First-principles data

Within DFT (r2SCAN), Cu3CdTi4O12 in Im-3 (at 300 K) is found to have a lattice thermal conductivity of 3.7 W/(m K), an isotopically pure lattice thermal conductivity of 4.0 W/(m K), a lattice thermal conductivity in 100 nm grains of 3.6 W/(m K), a lattice thermal diffusivity of 1.2 mm²/s, an isochoric heat capacity of 3.21 MJ/(m³ K) and a heat capacity weighted anharmonic linewidth percent of frequency of 4.1. Within r²SCAN+U, LaMnO4 in P21/c (at 600 K) is found to have a lattice thermal conductivity (a) of 1.6 W/(m K), a lattice thermal conductivity (b) of 1.2 W/(m K) and a lattice thermal conductivity (c) of 1.4 W/(m K). Within r²SCAN+rVV10, Y2Ti2O5Te2 in I4/mmm (at 600 K) (remark: metallic, and in good metals electrons carry most of the heat; the lattice part leaves out scattering by electrons, so may be too high) is found to have a lattice thermal conductivity of 3.0 W/(m K), an isotopically pure lattice thermal conductivity of 3.0 W/(m K), a lattice thermal conductivity in 100 nm grains of 2.4 W/(m K), a lattice thermal diffusivity of 1.4 mm²/s, an isochoric heat capacity of 2.20 MJ/(m³ K) and a heat capacity weighted anharmonic linewidth percent of frequency of 6.5. CuPt-ordered InAs0.5P0.5 (at 300 kelvin) was studied in r²SCAN+rVV10, where its lattice thermal conductivity equals 32 W/(m K), its isotopically pure lattice thermal conductivity equals 32 W/(m K), its lattice thermal conductivity in 100 nm grains equals 8.1 W/(m K), its lattice thermal diffusivity equals 22 mm²/s, its isochoric heat capacity equals 1.44 MJ/(m³ K) and its heat capacity weighted anharmonic linewidth percent of frequency equals 0.76. Ba2Ca(BO3)2 in C2/m (at 600 K) was studied in DFT (r2SCAN), where its lattice thermal conductivity (a) equals 1.7 W/(m K), its lattice thermal conductivity (b) equals 1.4 W/(m K) and its lattice thermal conductivity (c) equals 1.1 W/(m K). Zr3O3N2 in Cm (at 300 K) was studied in DFT (r2SCAN), where its lattice thermal conductivity (a) equals 8.7 W/(m K), its lattice thermal conductivity (b) equals 12 W/(m K) and its lattice thermal conductivity (c) equals 12 W/(m K). Sc4Zr3O12 (scandium zirconate) in P-1 (at 300 kelvin) was studied in DFT (r2SCAN), where its lattice thermal conductivity (a) equals 3.3 W/(m K), its lattice thermal conductivity (b) equals 3.8 W/(m K) and its lattice thermal conductivity (c) equals 3.4 W/(m K). Within r²SCAN+U, GaCrWO6 in P4_2nm (at 300 kelvin) is found to have a lattice thermal conductivity (a) of 12 W/(m K), a lattice thermal conductivity (b) of 12 W/(m K) and a lattice thermal conductivity (c) of 10 W/(m K). CdBeTe2 in Pmc2_1 (at 600 kelvin) was studied in r²SCAN+rVV10, where its lattice thermal conductivity equals 3.0 W/(m K), its isotopically pure lattice thermal conductivity equals 3.1 W/(m K), its lattice thermal conductivity in 100 nm grains equals 1.9 W/(m K), its lattice thermal diffusivity equals 2.1 mm²/s, its isochoric heat capacity equals 1.45 MJ/(m³ K) and its heat capacity weighted anharmonic linewidth percent of frequency equals 2.4. HoSI in Pmmn (at 600 kelvin) was studied in r²SCAN+rVV10, where its lattice thermal conductivity (a) equals 1.6 W/(m K), its lattice thermal conductivity (b) equals 1.4 W/(m K) and its lattice thermal conductivity (c) equals 0.22 W/(m K). Within DFT (r2SCAN), orthorhombic perovskite sodium tantalate in Pnma (at 300 kelvin) is found to have a lattice thermal conductivity of 4.5 W/(m K), an isotopically pure lattice thermal conductivity of 4.5 W/(m K), a lattice thermal conductivity in 100 nm grains of 4.2 W/(m K), a lattice thermal diffusivity of 1.6 mm²/s, an isochoric heat capacity of 2.82 MJ/(m³ K) and a heat capacity weighted anharmonic linewidth percent of frequency of 3.2. Within r²SCAN+U, Sr4FePtO8 in Cmmm (at 300 kelvin) is found to have a lattice thermal conductivity (a) of 3.0 W/(m K), a lattice thermal conductivity (b) of 2.9 W/(m K) and a lattice thermal conductivity (c) of 3.1 W/(m K). Within DFT (r2SCAN), AgAsTeO6 in P-31c (at 300 kelvin) is found to have a lattice thermal conductivity of 4.4 W/(m K), an isotopically pure lattice thermal conductivity of 4.4 W/(m K), a lattice thermal conductivity in 100 nm grains of 3.9 W/(m K), a lattice thermal diffusivity of 1.9 mm²/s, an isochoric heat capacity of 2.34 MJ/(m³ K) and a heat capacity weighted anharmonic linewidth percent of frequency of 1.5. Ba3Si2B6O16 in P-1 (at 600 kelvin) was studied in DFT (r2SCAN), where its lattice thermal conductivity (a) equals 2.6 W/(m K), its lattice thermal conductivity (b) equals 1.2 W/(m K) and its lattice thermal conductivity (c) equals 2.6 W/(m K). Within DFT (r2SCAN), Ca3InP3 in Pnma (at 300 kelvin) is found to have a lattice thermal conductivity (a) of 1.6 W/(m K), a lattice thermal conductivity (b) of 3.3 W/(m K) and a lattice thermal conductivity (c) of 1.8 W/(m K). Within DFT (r2SCAN), Sr2Mg17 in P6_3/mmc (at 300 kelvin) (remark: metallic, and in good metals electrons carry most of the heat; the lattice part leaves out scattering by electrons, so may be too high) is found to have a lattice thermal conductivity (a) of 1.8 W/(m K), a lattice thermal conductivity (b) of 1.8 W/(m K) and a lattice thermal conductivity (c) of 2.0 W/(m K).